(001) K2Pd3Te4 surface in Fmmm, no. 69, 13.5 Å thick by LDA (remark: doubtful: it includes the strain energy of another functional's geometry) → surface energy 0.12 J/m2